Calculated properties

AgHoS2 in P3m1 was studied in r2SCAN+rVV10 (remark: 4f moments left out), where its total spin moment per formula unit equals 0.00 μB.